DFT results

| compound | symmetry | functional | bulk over shear modulus | longitudinal sound speed [km/s] | transverse sound speed [km/s] | mean sound speed [km/s] | Debye temperature [K] | minimum lattice thermal conductivity [W/(m K)] |
|---|---|---|---|---|---|---|---|---|
| LaMgGeBr | R-3m | r²SCAN+rVV10 | 1.50 | 3.64 | 2.16 | 2.39 | 233 | 0.47 |